First-principles data

According to r2SCAN+U, Cr1 K2 O4 Sc1 (No. 10) has a ΔHf of -2.60 eV atom⁻¹.
According to r2SCAN+rVV10, C10H16O4S2 (P-1) has an elastic stiffness C45 of 4.1 GPa, an elastic stiffness C46 of 0.5 GPa and an elastic stiffness C56 of -0.5 GPa.
At the r2SCAN+rVV10 shifted to the HSE06 gap level, Br3 I1 Rb4 (No. 65) shows a refractive index extrapolated to infinite wavelength of 1.63, an ion-clamped dielectric constant of 2.66, a RI at 589 nm of 1.66, a zero-frequency electronic birefringence Δn(0) of 0.001, a refractive-index anisotropy at 589 nm of 0.001 and a V-number of 34.
According to PET-OMat-S (machine-learned potential), Cl6 Cs1 Mn1 Sc1 (No. 149) has a ΔHf of -1.99 eV atom⁻¹.
At the r2SCAN+rVV10 level, Ag2 Cl8 Cs1 Sn1 (No. 2) shows an n-type DOS effective mass of 2.8 m_0, a Nc at 300 K of 1.2e+20 per cm³, an E(next same-spin CB) − E(lowest CB) of 2.13 eV, a hole effective mass mp* of 1.4 m_0, a hole DOS effective mass of 5.1 m_0 and a Nv at 300 K of 2.9e+20 per cm³.
According to r2SCAN+rVV10, C16H13Br2ClN2O3 (No. 4) has an n-type DOS effective mass of 9.9 m_0, a Nc at 300 K of 7.8e+20 per cm³, an energy difference between the first and second conduction bands of 0.00 eV, a hole effective mass mp* of 4.2 m_0, a hole DOS effective mass of 4.2 m_0 and a Nv at 300 K of 2.2e+20 per cm³.
At the r2SCAN+rVV10 with HSE06 band edges level, a Ti substitutional on In in zinc-blende indium monophosphide (No. 216) shows a spectral width of the emission at T = 300 K (h⁺ capture, initial q = 0) of 0.21 eV.
According to r2SCAN, In2 Ni1 Sr2 (No. 12) has an imaginary part of the dielectric constant due to interband transitions at 3 eV of 6.7 and an imaginary part of the dielectric constant due to interband transitions at 5 eV of 4.0.